Calculated properties

According to r²SCAN with HSE06 band edges, interstitial F in YF3 (space group P-3c1) has a zero-phonon line (ZPL) for electron capture at q = 0 of 7.67 eV, a reorganization energy for electron capture by the q = 0 defect of 2.62 eV, a photoluminescence peak energy for radiative recombination of a conduction-band electron with the defect in charge state 0 of 5.05 eV and an emission FWHM at 300 K for electron capture in charge state 0 of 1.03 eV.

At the DD-RSH-CAM level, Mo on Zn's site in zinc-blende ZnSe (space group F-43m) shows a zero-phonon line (ZPL) for electron capture at q = +2 of 2.09 eV, a reorganization energy for electron capture by the q = +2 defect of 0.45 eV, an average vibrational quantum for electron capture by a centre of charge +2 of 22 meV, a lower bound on the Huang–Rhys factor S for electron capture in charge state +2 of 20.2, a classical NMP barrier (e⁻ capture, initial charge state +2) of 1.51 eV and a photoluminescence peak energy for radiative recombination of a conduction-band electron with the defect in charge state +2 of 1.64 eV.

According to r²SCAN+rVV10 with HSE06 band edges, the point defect Te_{Cd} in defect chalcopyrite Al2CdTe4 (remark: further charges may be stable) has a zero-phonon line for hole capture in charge state -2 of 1.57 eV, a lattice relaxation energy for hole capture by the -2 charge state of 0.42 eV, an emission maximum assuming radiative hole capture by a center of charge -2 of 1.15 eV and an emission linewidth at 300 K for hole capture by the -2 charge state of 0.35 eV.

According to r²SCAN with HSE06 band edges, the point defect Sc_{Ba} in barium scandium oxide (Ba3Sc4O9) (space group R-3m) (site 6c at 0 0 0.42) has a zero-phonon line for hole capture in charge state 0 of 4.00 eV, a lattice relaxation energy for hole capture by the 0 charge state of 1.32 eV, an average vibrational quantum for hole capture by a center of charge 0 of 36 meV, a classical barrier for nonradiative hole capture in charge state 0 of 1.35 eV, an emission maximum assuming radiative hole capture by a center of charge 0 of 2.67 eV and an emission linewidth at 300 K for hole capture by the 0 charge state of 0.66 eV.

At the r²SCAN with HSE06 band edges level, the point defect V_{O} in Ba3BO3P (space group P6_3/mmc) (remark: further charges may be stable) shows a zero-phonon line (ZPL) for electron capture at q = +1 of 1.42 eV, a reorganization energy for electron capture by the q = +1 defect of 0.78 eV, an average vibrational quantum for electron capture by a centre of charge +1 of 71 meV, a lower bound on the Huang–Rhys factor S for electron capture in charge state +1 of 10.9, a classical NMP barrier (e⁻ capture, initial charge state +1) of 0.13 eV and a photoluminescence peak energy for radiative recombination of a conduction-band electron with the defect in charge state +1 of 0.65 eV.

At the r²SCAN+rVV10 with HSE06 band edges level, the point defect Se_{Si} in AlAgSiSe4 (space group I-4) (remark: further charges may be stable) shows a zero-phonon line for hole capture in charge state -1 of 1.64 eV, a lattice relaxation energy for hole capture by the -1 charge state of 0.58 eV, an average vibrational quantum for hole capture by a center of charge -1 of 15 meV, a lower bound to the Huang-Rhys S factor for hole capture at a centre in charge state -1 of 37.2, a classical barrier for nonradiative hole capture in charge state -1 of 0.49 eV and an emission maximum assuming radiative hole capture by a center of charge -1 of 1.06 eV.

According to r²SCAN+rVV10 with HSE06 band edges, the point defect V_{Mo} in 3R-molybdenum diselenide (space group R3m) has a zero-phonon line (ZPL) for electron capture at q = 0 of 0.98 eV, a reorganization energy for electron capture by the q = 0 defect of 0.08 eV, a photoluminescence peak energy for radiative recombination of a conduction-band electron with the defect in charge state 0 of 0.90 eV and an emission FWHM at 300 K for electron capture in charge state 0 of 0.15 eV.

At the r²SCAN with HSE06 band edges level, Eu on Ca's site in Li4Ca2MgSi2N6 (space group C2/m) shows a zero-phonon line (ZPL) for electron capture at q = +1 of 2.54 eV, a reorganization energy for electron capture by the q = +1 defect of 0.58 eV, an average vibrational quantum for electron capture by a centre of charge +1 of 77 meV, a lower bound on the Huang–Rhys factor S for electron capture in charge state +1 of 7.5, a classical NMP barrier (e⁻ capture, initial charge state +1) of 1.67 eV and a photoluminescence peak energy for radiative recombination of a conduction-band electron with the defect in charge state +1 of 1.96 eV.

According to r²SCAN+rVV10 with HSE06 band edges, the point defect Gd_{Pd} in PdGeSeS2 (space group C2/m) has a zero-phonon line for hole capture in charge state 0 of 1.64 eV, a lattice relaxation energy for hole capture by the 0 charge state of 0.42 eV, an emission maximum assuming radiative hole capture by a center of charge 0 of 1.22 eV and an emission linewidth at 300 K for hole capture by the 0 charge state of 0.35 eV.

According to r²SCAN with HSE06 band edges, the point defect V_{O} in tin tungsten oxide (Sn5W8O22) (space group P6_3/m) (site 2a at 0 0 0.25) has a zero-phonon line (ZPL) for electron capture at q = +2 of 1.31 eV, a reorganization energy for electron capture by the q = +2 defect of 0.57 eV, an average vibrational quantum for electron capture by a centre of charge +2 of 23 meV, a classical NMP barrier (e⁻ capture, initial charge state +2) of 0.25 eV, a photoluminescence peak energy for radiative recombination of a conduction-band electron with the defect in charge state +2 of 0.75 eV and an emission FWHM at 300 K for electron capture in charge state +2 of 0.42 eV.

At the r²SCAN+rVV10 with HSE06 band edges level, the point defect V_{H} in Na2SiO2(OH)2·4H2O (space group P-1) (site 2i at 0.28 0.92 0.44) shows a zero-phonon line (ZPL) for electron capture at q = 0 of 4.33 eV, a reorganization energy for electron capture by the q = 0 defect of 1.50 eV, an average vibrational quantum for electron capture by a centre of charge 0 of 142 meV, a classical NMP barrier (e⁻ capture, initial charge state 0) of 1.34 eV, a photoluminescence peak energy for radiative recombination of a conduction-band electron with the defect in charge state 0 of 2.83 eV and an emission FWHM at 300 K for electron capture in charge state 0 of 1.09 eV.

According to r²SCAN with HSE06 band edges, the point defect N_{O} in SbP5O14 (space group Pnma) (site 8d at 0.12 0.5 0.68) (remark: further charges may be stable) has a zero-phonon line (ZPL) for electron capture at q = 0 of 5.15 eV, a reorganization energy for electron capture by the q = 0 defect of 1.54 eV, an average vibrational quantum for electron capture by a centre of charge 0 of 87 meV, a lower bound on the Huang–Rhys factor S for electron capture in charge state 0 of 17.7, a classical NMP barrier (e⁻ capture, initial charge state 0) of 2.12 eV and a photoluminescence peak energy for radiative recombination of a conduction-band electron with the defect in charge state 0 of 3.61 eV.

According to r²SCAN with HSE06 band edges, the point defect N_{O} in Ruddlesden-Popper barium orthostannate (site 4c at 0 0.5 0) has a zero-phonon line for hole capture in charge state -1 of 2.30 eV, a lattice relaxation energy for hole capture by the -1 charge state of 0.84 eV, an average vibrational quantum for hole capture by a center of charge -1 of 45 meV, a lower bound to the Huang-Rhys S factor for hole capture at a centre in charge state -1 of 18.5, a classical barrier for nonradiative hole capture in charge state -1 of 0.64 eV and an emission maximum assuming radiative hole capture by a center of charge -1 of 1.46 eV.

According to r²SCAN+rVV10 with HSE06 band edges, the point defect Co_{Ga} in silver cadmium gallium selenide (AgCd2GaSe4) (space group I-42m) has a zero-phonon line (ZPL) for electron capture at q = 0 of 0.86 eV, a reorganization energy for electron capture by the q = 0 defect of 0.14 eV, a photoluminescence peak energy for radiative recombination of a conduction-band electron with the defect in charge state 0 of 0.72 eV and an emission FWHM at 300 K for electron capture in charge state 0 of 0.20 eV.

At the r²SCAN with HSE06 band edges level, the point defect O_{N} in YCN2F (space group P2_1/m) (site 2e at 0.56 0.25 0.78) shows a zero-phonon line for hole capture in charge state -1 of 3.12 eV, a lattice relaxation energy for hole capture by the -1 charge state of 1.59 eV, an average vibrational quantum for hole capture by a center of charge -1 of 91 meV, a lower bound to the Huang-Rhys S factor for hole capture at a centre in charge state -1 of 17.6, a classical barrier for nonradiative hole capture in charge state -1 of 0.37 eV and an emission maximum assuming radiative hole capture by a center of charge -1 of 1.53 eV.

At the r²SCAN+rVV10 with HSE06 band edges level, the point defect V_{Zn} in ordered Mg0.25Cd0.5Zn0.25Se (space group I-4) (remark: further charges may be stable) shows a zero-phonon line (ZPL) for electron capture at q = -1 of 1.06 eV, a reorganization energy for electron capture by the q = -1 defect of 0.51 eV, an average vibrational quantum for electron capture by a centre of charge -1 of 18 meV, a lower bound on the Huang–Rhys factor S for electron capture in charge state -1 of 28.6, a classical NMP barrier (e⁻ capture, initial charge state -1) of 0.15 eV and a photoluminescence peak energy for radiative recombination of a conduction-band electron with the defect in charge state -1 of 0.55 eV.

According to r²SCAN+rVV10 with HSE06 band edges, Te vacancy in Sb2TeS2 (space group R3m) (remark: further charges may be stable) has a zero-phonon line for hole capture in charge state 0 of 0.53 eV, a lattice relaxation energy for hole capture by the 0 charge state of 0.22 eV, an average vibrational quantum for hole capture by a center of charge 0 of 16 meV, a classical barrier for nonradiative hole capture in charge state 0 of 0.11 eV, an emission maximum assuming radiative hole capture by a center of charge 0 of 0.31 eV and an emission linewidth at 300 K for hole capture by the 0 charge state of 0.26 eV.

At the r²SCAN with HSE06 band edges level, the point defect Al_{Sn} in ordered Sn0.25Ge0.75O2 (space group Immm) (remark: further charges may be stable) shows a zero-phonon line (ZPL) for electron capture at q = 0 of 2.30 eV, a reorganization energy for electron capture by the q = 0 defect of 1.13 eV, an average vibrational quantum for electron capture by a centre of charge 0 of 65 meV, a lower bound on the Huang–Rhys factor S for electron capture in charge state 0 of 17.4, a classical NMP barrier (e⁻ capture, initial charge state 0) of 0.30 eV and a photoluminescence peak energy for radiative recombination of a conduction-band electron with the defect in charge state 0 of 1.17 eV.

According to r²SCAN with HSE06 band edges, the point defect N_{S} in ZnCu2SiSe2S2 (space group C2) (remark: further charges may be stable) has a zero-phonon line (ZPL) for electron capture at q = 0 of 1.47 eV, a reorganization energy for electron capture by the q = 0 defect of 0.16 eV, an average vibrational quantum for electron capture by a centre of charge 0 of 45 meV, a classical NMP barrier (e⁻ capture, initial charge state 0) of 2.75 eV, a photoluminescence peak energy for radiative recombination of a conduction-band electron with the defect in charge state 0 of 1.31 eV and an emission FWHM at 300 K for electron capture in charge state 0 of 0.24 eV.

According to r²SCAN with HSE06 band edges, the point defect Cl_{O} in copper niobium oxide (CuNbO3) (space group C2/m) (site 4i at 0.32 0 0.98) (remark: further charges may be stable) has a zero-phonon line for hole capture in charge state 0 of 1.75 eV, a lattice relaxation energy for hole capture by the 0 charge state of 0.38 eV, an average vibrational quantum for hole capture by a center of charge 0 of 75 meV, a lower bound to the Huang-Rhys S factor for hole capture at a centre in charge state 0 of 5.0, a classical barrier for nonradiative hole capture in charge state 0 of 1.25 eV and an emission maximum assuming radiative hole capture by a center of charge 0 of 1.37 eV.

According to r²SCAN with HSE06 band edges, the point defect V_{As} in RuAsSe (space group P2_1) (site 2a at 0.35 0.63 0.38) has a zero-phonon line for hole capture in charge state -1 of 0.91 eV, a lattice relaxation energy for hole capture by the -1 charge state of 0.06 eV, an emission maximum assuming radiative hole capture by a center of charge -1 of 0.85 eV and an emission linewidth at 300 K for hole capture by the -1 charge state of 0.13 eV.

At the r²SCAN with HSE06 band edges level, the point defect V_{O} in YInO3 (yttrium indium oxide) (space group P6_3cm) (site 6c at 0.31 0 0.1) (remark: further charges may be stable) shows a zero-phonon line for hole capture in charge state +1 of 2.78 eV, a lattice relaxation energy for hole capture by the +1 charge state of 1.01 eV, an average vibrational quantum for hole capture by a center of charge +1 of 46 meV, a lower bound to the Huang-Rhys S factor for hole capture at a centre in charge state +1 of 22.0, a classical barrier for nonradiative hole capture in charge state +1 of 0.77 eV and an emission maximum assuming radiative hole capture by a center of charge +1 of 1.77 eV.

According to r²SCAN with HSE06 band edges, interstitial Hf in HfZr3O8 (space group I-42m) (remark: further charges may be stable) has a zero-phonon line for hole capture in charge state +3 of 3.86 eV and an average vibrational quantum for hole capture by a center of charge +3 of 63 meV.

At the r²SCAN with HSE06 band edges level, the point defect V_{N} in Ba(N3)2 (barium azide) (space group P2_1/m) (site 2e at 0.78 0.25 0.58) (remark: From another starting structure this defect rearranged the whole cell, so a lower form exists, its energies are upper limits, and its levels may be wrong) shows a zero-phonon line for hole capture in charge state 0 of 3.42 eV, a lattice relaxation energy for hole capture by the 0 charge state of 1.32 eV, an average vibrational quantum for hole capture by a center of charge 0 of 156 meV, a classical barrier for nonradiative hole capture in charge state 0 of 0.84 eV and an emission maximum assuming radiative hole capture by a center of charge 0 of 2.10 eV.

At the r²SCAN with HSE06 band edges level, a substitutional vanadium impurity at the tantalum site in thallium tantalum sulfide (TlTaS3) (space group Pnma) (remark: further charges may be stable) shows a zero-phonon line (ZPL) for electron capture at q = 0 of 0.58 eV, a reorganization energy for electron capture by the q = 0 defect of 0.37 eV, an average vibrational quantum for electron capture by a centre of charge 0 of 32 meV, a lower bound on the Huang–Rhys factor S for electron capture in charge state 0 of 11.6 and a classical NMP barrier (e⁻ capture, initial charge state 0) of 0.03 eV.

According to r²SCAN with HSE06 band edges, the point defect B_{i} in Li6HoB3O9 (space group P2_1/c) (remark: further charges may be stable) has a zero-phonon line for hole capture in charge state +2 of 3.50 eV, a lattice relaxation energy for hole capture by the +2 charge state of 2.56 eV, an average vibrational quantum for hole capture by a center of charge +2 of 94 meV, a lower bound to the Huang-Rhys S factor for hole capture at a centre in charge state +2 of 27.2 and a classical barrier for nonradiative hole capture in charge state +2 of 0.09 eV.

At the r²SCAN with HSE06 band edges level, the point defect O_{i} in orthorhombic scandium tungstate (remark: further charges may be stable) shows a zero-phonon line for hole capture in charge state -2 of 3.00 eV, a lattice relaxation energy for hole capture by the -2 charge state of 1.36 eV, an average vibrational quantum for hole capture by a center of charge -2 of 40 meV, a lower bound to the Huang-Rhys S factor for hole capture at a centre in charge state -2 of 34.1, a classical barrier for nonradiative hole capture in charge state -2 of 0.50 eV and an emission maximum assuming radiative hole capture by a center of charge -2 of 1.64 eV.

According to r²SCAN+rVV10 with HSE06 band edges, the point defect Br_{Se} in potassium niobium selenide (K3NbSe4) (space group Pnma) (site 8d at 0.17 0.57 0.95) (remark: further charges may be stable) has a zero-phonon line for hole capture in charge state 0 of 1.75 eV, a lattice relaxation energy for hole capture by the 0 charge state of 0.43 eV, an average vibrational quantum for hole capture by a center of charge 0 of 24 meV, a lower bound to the Huang-Rhys S factor for hole capture at a centre in charge state 0 of 17.7, a classical barrier for nonradiative hole capture in charge state 0 of 1.03 eV and an emission maximum assuming radiative hole capture by a center of charge 0 of 1.33 eV.

According to r²SCAN+rVV10 with HSE06 band edges, the point defect V_{H} in C16H10Cl4O6Zn (space group P-1) (site 2i at 0.5 0.63 0.51) (remark: further charges may be stable) has a zero-phonon line (ZPL) for electron capture at q = 0 of 2.15 eV, a reorganization energy for electron capture by the q = 0 defect of 0.82 eV, an average vibrational quantum for electron capture by a centre of charge 0 of 126 meV, a classical NMP barrier (e⁻ capture, initial charge state 0) of 0.54 eV, a photoluminescence peak energy for radiative recombination of a conduction-band electron with the defect in charge state 0 of 1.33 eV and an emission FWHM at 300 K for electron capture in charge state 0 of 0.76 eV.

At the r²SCAN with HSE06 band edges level, the point defect V_{Rb} in RbZn4B3O9 (space group P2/c) (remark: further charges may be stable) shows a zero-phonon line (ZPL) for electron capture at q = 0 of 3.50 eV, a reorganization energy for electron capture by the q = 0 defect of 0.99 eV, an average vibrational quantum for electron capture by a centre of charge 0 of 96 meV, a classical NMP barrier (e⁻ capture, initial charge state 0) of 1.61 eV, a photoluminescence peak energy for radiative recombination of a conduction-band electron with the defect in charge state 0 of 2.52 eV and an emission FWHM at 300 K for electron capture in charge state 0 of 0.74 eV.

At the r²SCAN with HSE06 band edges level, the point defect Ta_{Pb} in ordered PbZr0.5Ti0.5O3 (space group R3m) (site 3a at 0 0 0) (remark: further charges may be stable) shows a zero-phonon line for hole capture in charge state +2 of 3.18 eV, a lattice relaxation energy for hole capture by the +2 charge state of 0.88 eV, an average vibrational quantum for hole capture by a center of charge +2 of 67 meV, a classical barrier for nonradiative hole capture in charge state +2 of 1.51 eV, an emission maximum assuming radiative hole capture by a center of charge +2 of 2.30 eV and an emission linewidth at 300 K for hole capture by the +2 charge state of 0.62 eV.

At the DD-RSH-CAM level, the point defect Mg_{Sc} in ordered Sc0.125Al0.875N (space group Cm) (remark: further charges may be stable) shows a zero-phonon line (ZPL) for electron capture at q = 0 of 4.54 eV, a reorganization energy for electron capture by the q = 0 defect of 0.89 eV, an average vibrational quantum for electron capture by a centre of charge 0 of 74 meV, a lower bound on the Huang–Rhys factor S for electron capture in charge state 0 of 12.1, a classical NMP barrier (e⁻ capture, initial charge state 0) of 3.74 eV and a photoluminescence peak energy for radiative recombination of a conduction-band electron with the defect in charge state 0 of 3.65 eV.